When CoMn2O4 (Fd-3m) is calculated with GGA-PBEsol (remark: not the ground state), the cell volume (56 atoms) is 531.4 Å³.